## Pr3Au4Si4 in #71
r²SCAN results
conventional cell volume (22 atoms): 462.4 Å³

## HfW in #221
r²SCAN results
unit cell volume: 36.58 Å³
number of formula units Z: 1

## BeCd3S2Te2 in R3m
optB88-vdW results
cell volume (hexagonal axes, 24 atoms): 656.2 Å³

## Pd2Se in #15
r²SCAN results
unit cell volume (12 atoms): 198.1 Å³
volume per atom: 16.51 Å³

## ZrRhAs in #186
r²SCAN results
cell volume V (18 atoms): 329.9 Å³
volume per atom: 18.33 Å³

## GaAlB2P4 in Pm
r²SCAN results
cell volume V: 127.5 Å³
number of atoms in the cell: 8

## LiY2TlO in P4/mmm
r²SCAN results
cell volume V: 97.10 Å³
number of atoms in the cell: 5

## Sr3V2O5Br2 in #139
MACE-MPA-0 (machine-learned potential) results
remark: doubtful: it relaxed to a cell whose proportions differ from the given one's by over 8%
unit cell volume (24 atoms): 466.4 Å³
volume per atom: 19.43 Å³

## Er7Au2Te2 in C2/m
r²SCAN results
volume of the unit cell (Z = 4): 1180 Å³

## In2AlAs3 in Imm2
r²SCAN results
unit cell volume (Z = 2): 317.1 Å³
volume per atom: 26.43 Å³

## CoWBO6 in Pna21
r2SCAN+U results
conventional cell volume: 336.2 Å³
number of formula units Z: 4
volume per atom: 9.340 Å³

## Zr2PdNiZn2In2 in #115
DFT-LDA results
unit-cell volume: 130.4 Å³
number of atoms in the cell: 8

## half-Heusler TiNiGe
DFT-LDA results
unit cell volume (12 atoms): 169.8 Å³

## NbW4S10 in #8
rVV10 results
cell volume V: 562.0 Å³
number of formula units Z: 2

## BaRh2As2 in #154
r²SCAN results
cell volume V (Z = 3): 324.9 Å³
volume per atom: 21.66 Å³

## EuPt2S3 in #92
PBE+U results
unit cell volume (24 atoms): 563.5 Å³
volume per atom: 23.48 Å³

## AlRhCo2 in #47
MACE-MPA-0 (machine-learned potential) results
unit cell volume (4 atoms): 49.40 Å³

## CaCuAl in #189
GGA-PBEsol results
unit cell volume: 173.4 Å³
number of formula units Z: 3

## SrZrSiO5 in #15
r2SCAN+rVV10 results
unit cell volume: 427.5 Å³
number of atoms in the cell: 32
volume per atom: 13.36 Å³

## Pb2TiVO6 in #123
SevenNet-l3i5 (machine-learned potential) results
unit cell volume (Z = 1): 123.5 Å³
volume per atom: 12.35 Å³

## IrNi2AgAl4 in #123
PET-OMat-S (machine-learned potential) results
conventional cell volume (Z = 1): 108.8 Å³

## Pd4Ag3AuZn2 in Amm2
r²SCAN results
cell volume V: 309.3 Å³
number of formula units Z: 2

## Be3N2 in #194
r²SCAN results
conventional cell volume: 67.80 Å³
number of formula units Z: 2

## CuAl2SeTe3 in P1
GGA-PBEsol results
conventional cell volume: 188.5 Å³
number of formula units Z: 1

## MoRuSi in #216
GGA-PBEsol results
unit cell volume (Z = 4): 190.5 Å³

## WTe2 in Pmn21
vdW-DF-cx results
volume of the conventional unit cell: 304.6 Å³
number of atoms in the cell: 12

## BaMo3O10 in P21/c
HSE results
cell volume (56 atoms): 795.8 Å³

## CaCo2P2 in #139
GGA-PBEsol results
volume of the conventional unit cell (10 atoms): 135.8 Å³

## wurtzite AlAs in P63mc
GGA-PBEsol results
unit cell volume: 91.67 Å³
number of formula units Z: 2
volume per atom: 22.92 Å³

## CsKSBr3I3 in #160
SevenNet-l3i5+D3(BJ) (machine-learned potential) results
cell volume V (hexagonal axes, Z = 3): 975.6 Å³
volume per atom: 36.13 Å³

## Y2MgPt3Si4 in #115
r²SCAN results
cell volume: 175.9 Å³
number of atoms in the cell: 10

## K3PbMg2Cl9 in #164
r2SCAN+rVV10 results
unit cell volume (15 atoms): 414.3 Å³